First-principles data

When Zn<sub>3</sub>Ga<sub>12</sub>Al (space group P-1, #2) is calculated with r2SCAN, the formation energy relative to the convex hull is 104 meV per atom, the atomization energy per atom is 2.53 eV/atom, the density of states at the Fermi level is 0.30 per eV per atom, the band value of the electronic specific heat coefficient is 11.2 mJ/(mol K²) and the mass density is 6.29 g/cm³.
When NaSnSb (space group P6<sub>3</sub>mc, #186) is calculated with r2SCAN+rVV10, the formation energy relative to the convex hull is 0.0 meV per atom, the atomization energy per atom is 2.77 eV/atom, the density of states at the Fermi level is 0.03 per eV per atom, the band value of the electronic specific heat coefficient is 0.18 mJ/(mol K²), the mass density is 4.68 g/cm³ and the heat of formation with spin-orbit effects included is -0.308 eV/atom.
We ran r2SCAN on La<sub>3</sub>Zn<sub>4</sub>Si<sub>2</sub> (space group C2/m, #12) and found that its formation energy relative to the convex hull is 21 meV per atom, its atomization energy per atom is 3.60 eV/atom, its density of states at the Fermi level is 0.62 per eV per atom, its band value of the electronic specific heat coefficient is 13.23 mJ/(mol K²) and its mass density is 5.92 g/cm³.
We ran r2SCAN on ScPd3Ga2 (space group P63/mmc) and found that its formation energy relative to the convex hull is 0.0 meV per atom, its atomization energy per atom is 4.49 eV/atom, its density of states at the Fermi level is 0.39 per eV per atom, its band value of the electronic specific heat coefficient is 5.58 mJ/(mol K²) and its mass density is 8.76 g/cm³.
We ran r2SCAN on MnAu<sub>8</sub>Zn<sub>5</sub> (space group I-4, #82) and found that its formation energy relative to the convex hull is 91 meV per atom, its atomization energy per atom is 2.86 eV/atom, its density of states at the Fermi level is 0.28 per eV per atom, its band value of the electronic specific heat coefficient is 9.2 mJ/(mol K²), its mass density is 13.66 g/cm³ and its heat of formation with spin-orbit effects included is -0.147 eV/atom.
When TiNb<sub>2</sub>Mo (space group P4/mmm, #123) is calculated with r2SCAN, the formation energy relative to the convex hull is 42 meV per atom, the atomization energy per atom is 5.83 eV/atom, the density of states at the Fermi level is 1.21 per eV per atom, the band value of the electronic specific heat coefficient is 11.36 mJ/(mol K²) and the mass density is 7.99 g/cm³.
When Ba<sub>21</sub>Ge<sub>2</sub>O<sub>5</sub> (space group Fd-3m, #227) is calculated with r2SCAN, the formation energy relative to the convex hull is 40 meV per atom, the atomization energy per atom is 3.41 eV/atom, the density of states at the Fermi level is 0.42 per eV per atom, the band value of the electronic specific heat coefficient is 27.7 mJ/(mol K²) and the mass density is 4.33 g/cm³.
We ran r2SCAN on LaPtAu (space group C2/m) and found that its formation energy relative to the convex hull is 19 meV per atom, its atomization energy per atom is 5.37 eV/atom, its density of states at the Fermi level is 0.53 per eV per atom, its band value of the electronic specific heat coefficient is 3.72 mJ/(mol K²), its mass density is 12.85 g/cm³ and its heat of formation with spin-orbit effects included is -0.998 eV/atom.
When CaCuGa5 (space group P4/mmm) is calculated with r2SCAN, the formation energy relative to the convex hull is 121 meV per atom, the atomization energy per atom is 3.10 eV/atom, the density of states at the Fermi level is 0.35 per eV per atom, the band value of the electronic specific heat coefficient is 5.81 mJ/(mol K²) and the mass density is 5.96 g/cm³.
When BaAg<sub>9</sub>Zn<sub>3</sub> (space group C2/m, #12) is calculated with r2SCAN, the formation energy relative to the convex hull is 17 meV per atom, the atomization energy per atom is 2.58 eV/atom, the density of states at the Fermi level is 0.34 per eV per atom, the band value of the electronic specific heat coefficient is 10.5 mJ/(mol K²) and the mass density is 8.87 g/cm³.
We ran r2SCAN on Zr<sub>6</sub>CrRu<sub>5</sub> (space group Immm, #71) and found that its formation energy relative to the convex hull is 44 meV per atom, its atomization energy per atom is 6.31 eV/atom, its density of states at the Fermi level is 0.46 per eV per atom, its band value of the electronic specific heat coefficient is 13.0 mJ/(mol K²) and its mass density is 8.77 g/cm³.
When MgHf<sub>2</sub>C (space group P6<sub>3</sub>/mmc, #194) is calculated with r2SCAN, the formation energy relative to the convex hull is 45 meV per atom, the atomization energy per atom is 6.05 eV/atom, the density of states at the Fermi level is 0.53 per eV per atom, the band value of the electronic specific heat coefficient is 4.96 mJ/(mol K²), the mass density is 8.96 g/cm³ and the heat of formation with spin-orbit effects included is -0.541 eV/atom.